{"formula": "Pt3Sb2", "sg": "#72", "xc": "r2SCAN", "elastic tensor component C11 [GPa]": 205, "elastic tensor component C12 [GPa]": 120, "elastic tensor component C13 [GPa]": 103, "elastic tensor component C22 [GPa]": 229, "elastic tensor component C23 [GPa]": 105, "elastic tensor component C33 [GPa]": 259}
{"formula": "Aurivillius-phase SrBi2Ta2O9", "sg": "#36", "experiment": "band gap = 3.94 eV (photoconductivity), density = 8.785 g/cm³ (orthorhombic layered perovskite, theoretical density from lattice constants)", "xc": "HSE06", "computed minimum direct energy gap [eV]": 3.81, "density ρ [g/cm3]": 8.60, "energy relative to competing phases [meV atom⁻¹]": -12}
{"formula": "Ir7As5Te3Se8", "sg": "#146", "xc": "r2SCAN+rVV10", "B_0 [GPa]": 135}
{"formula": "Sr2Ca3Bi2O2", "sg": "P-4m2", "xc": "PBEsol", "ΔH_f [eV atom⁻¹]": -1.80}